Calculations on orthorhombic Tm$_{3}$Ga$_{2}$Ge$_{3}$ [#63] with r2SCAN yield a unit cell volume of 636.5 Å³ and a number of formula units Z of 4. Calculations on cubic Cs$_{2}$GeBr$_{6}$ [#225] with r2SCAN yield a unit cell volume of 1271 Å³ and a number of formula units Z of 4. With rVV10, we obtain for SbAsTeSe2 [Cm] a unit cell volume of 579.2 Å³ and a number of atoms in the cell of 20. Calculations on triclinic CrAs$_{2}$O$_{7}$ [#2] with r2SCAN+U yield a unit cell volume of 267.0 Å³, a number of formula units Z of 2 and a volume per atom of 13.35 Å³. With PBEsol, we obtain for tetragonal VIrSn$_{4}$ [#140] a unit cell volume of 491.3 Å³ and a number of atoms in the cell of 24. With r2SCAN, we obtain for monoclinic IrSn$_{2}$Ge [#14] a unit cell volume (Z = 4) of 336.3 Å³. Calculations on orthorhombic MgSc$_{3}$In [#63] with PBEsol yield a unit cell volume (Z = 4) of 446.2 Å³ and a volume per atom of 22.31 Å³. Calculations on orthorhombic SiSn [#44] with PBEsol yield a unit cell volume of 320.7 Å³ and a number of atoms in the cell of 12. Calculations on orthorhombic LiCl$_{3}$ [#62] with r2SCAN+rVV10 yield a unit cell volume (16 atoms) of 409.8 Å³. Calculations on Mg4Pt2AlSi [P-6m2] with r2SCAN+rVV10 yield a unit cell volume of 137.1 Å³, a number of atoms in the cell of 8 and a volume per atom of 17.14 Å³. Calculations on orthorhombic V$_{2}$Ru$_{3}$Rh$_{3}$ [#47] with r2SCAN yield a unit cell volume (Z = 1) of 107.5 Å³. Calculations on hexagonal Zr$_{4}$O$_{2}$SbS [#187] with r2SCAN+SOC yield a unit cell volume of 129.8 Å³ and a number of formula units Z of 1.